DFT (PBEsol) gives Os2B in No. 194 a cell volume V (Z = 2) of 69.00 Å³.
DFT (r2SCAN) gives BiPdCuSe3 in No. 19 a unit cell volume (Z = 4) of 554.6 Å³.
r2SCAN+rVV10 gives VHgLiO4 in No. 113 a unit cell volume (Z = 2) of 189.3 Å³.
PET-OMat-S (machine-learned potential) predicts that WK2BrCl5 in No. 107 has a volume of the conventional unit cell (Z = 2) of 528.6 Å³.
hybrid DFT (HSE06) gives PdAgNb4 in No. 65 a volume of the conventional unit cell of 204.4 Å³ and a number of atoms in the cell of 12.
DFT (r2SCAN) predicts that SnIn2Pt2IrY3 in No. 38 has a volume of the unit cell (Z = 2) of 387.4 Å³ and a volume per atom of 21.52 Å³.
hybrid DFT (HSE06) predicts that ordered Cs0.25Rb0.25Li0.5Cl in No. 38 has a unit cell volume of 458.8 Å³, a number of atoms in the cell of 16 and a volume per atom of 28.67 Å³.
HISS predicts that KLaSe2 in R-3m has a unit cell volume (hexagonal axes, Z = 3) of 388.8 Å³.
r2SCAN+U+rVV10 gives VNiBr6 in No. 162 a conventional cell volume (8 atoms) of 217.2 Å³ and a volume per atom of 27.15 Å³.
WC predicts that Pd3Ru in No. 221 has a unit cell volume (4 atoms) of 57.19 Å³.
RPBE gives SnSi4 in No. 166 a unit cell volume (hexagonal axes) of 718.6 Å³ and a number of formula units Z of 6.
DFT (PBE) gives CsCl-type PdLu in No. 221 a volume of the conventional unit cell of 40.92 Å³ and a number of atoms in the cell of 2.
SOGGA predicts that SiGe in No. 25 has a volume of the unit cell of 168.5 Å³ and a number of formula units Z of 4.
r2SCAN+rVV10 gives Be3Ru2La2 in No. 164 a unit cell volume (Z = 1) of 134.5 Å³ and a volume per atom of 19.22 Å³.
DFT (r2SCAN) gives Ga4Ru5Mn in No. 123 a conventional cell volume of 134.4 Å³, a number of formula units Z of 1 and a volume per atom of 13.44 Å³.
DFT (r2SCAN) gives Co2BaH6 in No. 191 a unit cell volume (Z = 1) of 88.48 Å³ and a volume per atom of 9.831 Å³.
MACE-MPA-0+D3(BJ) (machine-learned potential) predicts that ScLaO4 in No. 8 has a conventional cell volume (12 atoms) of 156.3 Å³.
hybrid DFT (HSE06) predicts that AgAlSe2 in P3m1 has a cell volume of 85.58 Å³ and a number of formula units Z of 1.
PET-MAD-S 1.6+D3(BJ) (machine-learned potential) gives 4H-SnS2 in P63mc a unit cell volume of 137.7 Å³, a number of atoms in the cell of 6 and a volume per atom of 22.96 Å³.
hybrid DFT (HSE06) predicts that Cr2VNb5 in No. 5 has a unit-cell volume (16 atoms) of 251.7 Å³.
MACE-MPA-0+D3(BJ) (machine-learned potential) predicts that Ga2InAs3 in No. 119 has a cell volume (12 atoms) of 297.6 Å³.
DFT (r2SCAN) predicts that Ag5Se2S in Imm2 has a volume of the conventional unit cell (Z = 2) of 350.7 Å³.
DFT (r2SCAN) gives AlAg3Pd4 in No. 139 a volume of the conventional unit cell of 249.0 Å³ and a number of atoms in the cell of 16.
optB88-vdW gives Ga2CuV in No. 123 a unit cell volume of 55.62 Å³, a number of formula units Z of 1 and a volume per atom of 13.90 Å³.
hybrid DFT (HSE06) gives In3AlN2PAs in No. 8 a unit cell volume of 310.3 Å³ and a number of formula units Z of 2.
DFT (r2SCAN) predicts that AgCsCl2 in No. 164 has a volume of the unit cell of 118.4 Å³, a number of formula units Z of 1 and a volume per atom of 29.60 Å³.
DFT (r2SCAN) predicts that Bi2SnCs2 in No. 72 has a unit cell volume of 1014 Å³ and a number of atoms in the cell of 20.
TM predicts that AgCu3 in Cmmm has a cell volume of 102.0 Å³ and a number of formula units Z of 2.
MS2 gives B2 ruthenium monoaluminide a volume of the conventional unit cell (2 atoms) of 26.62 Å³.
DFT (r2SCAN) gives K2N2Cl in C2/m a unit cell volume of 234.7 Å³ and a number of formula units Z of 2.
DFT (r2SCAN) gives BaSrO4 in No. 12 a unit-cell volume of 183.0 Å³ and a number of formula units Z of 2.
B3LYP gives orthorhombic zinc silicon nitride a conventional cell volume (16 atoms) of 168.5 Å³ and a volume per atom of 10.53 Å³.